- rock-salt chromium monocarbide: r2SCAN average DOS within approximately ±0.4 eV of the Fermi level 0.555 states/eV per atom, DOS spin polarization near EF 76.17 %, largest single-site spin moment (m_max) 2.009 μB
- Y4Rh2Zn5 [P2/m]: r2SCAN modulus of rigidity (G) 23.1 GPa, Young's modulus (Y) 62.6 GPa, Poisson's ratio ν 0.35, calculated density 6.42 g/cm^3, inverse volume compressibility 70.5 GPa, AU 0.64
- Sc2TeS2 [Immm]: r2SCAN ΔEf -1.9 eV/atom
- Sr2CuInO3S [P4/nmm], electrons: r²SCAN + SOC thermopower at 600 K for a doping level of 1e+18 cm⁻³ -416 μV/K, thermopower at 600 K for a doping level of 1e+19 cm⁻³ -225 μV/K, thermopower at 600 K for a doping level of 1e+20 cm⁻³ -75 μV/K
- Ca5Au2Sb [I4/mcm]: r2SCAN partial DOS of Ca 3d states at EF per eV and Ca atom 0.45, partial DOS of Au 5d states at EF per eV and Au atom 0.031, partial DOS of Sb 5s states at EF per eV and Sb atom 0.007, partial DOS of Sb 5p states at EF per eV and Sb atom 0.11
- ScNiAs [P63mc]: r2SCAN volume 15 Å^3/atom
- Rb2MoO2S2 [C2/c]: r2SCAN r2SCAN Eg w/o SOC 2.32 eV
- RuIrPdPt(001) surface [P4mm], outermost layer Pt, subsurface Ru and, on the other side, outermost layer Pd, subsurface Ir: r2SCAN average surface formation energy 1.74 J/m², mean tensile surface stress τ (in-plane average) 1.8 N/m
- ordered AlSeCl0.5Br0.5 [Cm]: HSE06+D3 theoretical band gap 4.3 eV
- C15H16AgN3O3S [P-1]: HSE06 theoretical band gap 3.7 eV
- Rb3TlCl4 [I4/mmm]: rev-vdW-DF2 direction-averaged hole mass mh (harmonic mean) 0.675 m_0, Hill shear modulus 8.60 GPa, isotropic Young's modulus in the Voigt–Reuss–Hill (VRH) scheme 22.29 GPa, C11 44.48 GPa, C12 5.12 GPa
- RhIr [R-3m]: r2SCAN incompressibility 333 GPa
- Sc2SeS2 [Immm], substitutional N impurity at the S site (N_S): r²SCAN with HSE06 band edges unpaired electron number in the q = +2 state 1, unpaired electron number in the q = +1 state 0.00, unpaired electron number in the q = 0 state 1, unpaired electron number in the q = -1 state 0.00
- Sc4AgZnAl2 [R-3m]: r2SCAN average Bader volume of Sc 12.5 Å^3, average Bader volume of Ag 26.8 Å^3, average Bader volume of Zn 23.9 Å^3, average Bader volume of Al 27.6 Å^3
- KHTeOF4(001) surface [P21], outermost layer F, subsurface TeF, from the bulk band edges: r2SCAN surface electron affinity 1.9 eV
- TaIrSi [F-43m]: rev-vdW-DF2 theoretical minimum direct energy gap 1.434 eV
- LuNiGe2 [Immm]: r2SCAN (remark: metallic, and in good metals electrons carry most of the heat) Pugh's ratio B/G 1.91, longitudinal wave velocity 4.61 km/s, transverse sound velocity 2.56 km/s, mean sound velocity vm 2.86 km/s, Debye temperature 332 K, κ_min 0.83 W/mK
- B2 CoGa: WC average DOS within approximately ±0.4 eV of the Fermi level 0.615 states/eV per atom
- Sr2CrBr6 [P21/c]: r²SCAN+U+rVV10 electron band mass 14.00 m_0
- LaMnSe3 [P21/c]: r²SCAN+rVV10 shifted to the HSE06 gap theoretical absorption edge offset above Eg 0.04 eV, optical absorption edge at 10 μm⁻¹ (direct transitions only) 0.49 eV, direct optical absorption coefficient α at λ = 589 nm 15 per μm, limiting efficiency of a 0.5-micrometre-thick solar cell based on the direct absorption spectrum 10.1 %
- Ge3TiO8 [Pmmm]: HSE06 theoretical band gap 3.1 eV
- NaLiCdSnS4 [Pc]: r²SCAN+rVV10 net magnetization 0.0 μB per atom
- HfZr2O [Cmmm]: PBEsol lowest q = 0 optical phonon frequency ν_opt (minus sign if imaginary) 131.4 1/cm, EPC constant λ 0.298, electron mean free path at room temperature 7.687 nm
- α-V2O5 [Pmmn], Co on V's site: r²SCAN+rVV10 with HSE06 band edges (remark: further charges may be stable) unpaired electron number in the q = +4 state 2, unpaired electron number in the q = +3 state 1, unpaired electron number in the q = +2 state 2, unpaired electron number in the q = 0 state 2, unpaired electron number in the q = -1 state 5
- C18H28N2O2 [P-1]: r²SCAN+rVV10 shifted to the HSE06 gap optical absorption edge at 1 μm⁻¹ (direct transitions only) 4.42 eV, theoretical absorption edge offset above Eg 0.18 eV, optical absorption edge at 10 μm⁻¹ (direct transitions only) 4.44 eV, direct optical absorption coefficient α at λ = 589 nm 0.00 per μm, limiting efficiency of a 0.5-micrometre-thick solar cell based on the direct absorption spectrum 0.0 %
- Ga2AlBAs4 [P-42m], neutral As vacancy, 64-atom cell: r2SCAN mean outward displacement of first-shell atoms from the defect site 0.602 angstrom, largest displacement of a host atom 0.669 angstrom
- Ba2MoN3 [P-1]: r2SCAN E(VB) − E(VB−1) 1.49 eV
- Rb2BePo2 [Ibam]: r²SCAN+rVV10 electron band mass 0.19 m_0
- FeTaF6 [Fm-3m]: PBEsol+SOC theoretical band gap 0.0 eV
- fluorite CaF2(110)/fcc Rh(110) stack: r²SCAN+rVV10 (remark: this method missed its lab check) total (electronic + ionic) out-of-plane dielectric constant of the film 6.93
- SrTiNiAs2 [I-4m2]: r2SCAN lattice parameter along the a axis 3.966 angstrom, unit-cell edge length c 12.91 angstrom, calculated density 5.626 g/cm^3, mean nearest-neighbour distance 2.632 angstrom
- Ca2PdNbO6 [P21/m]: r²SCAN shifted to the HSE06 gap n∞ 2.64, optical permittivity ε_opt 6.95, n at 589 nm 3.76, birefringence in the long-wavelength limit 0.386, birefringence (λ = 589 nm) 2.057, optical absorption edge at 1 μm⁻¹ (direct transitions only) 1.86 eV